First-principles data

Compound	Space group	Functional	Energy above the convex hull [meV atom⁻¹]	E_coh [eV atom⁻¹]	Total DOS at the Fermi energy [per eV per atom]	Bare Sommerfeld coefficient [mJ/(mol K²)]	Theoretical density [g/cm³]
LaNi9Ge4	I4/mcm	r²SCAN	12	4.77	0.83	27.3	8.68
NiPdP	P-62m	r²SCAN	47	4.51	0.62	4.41	8.70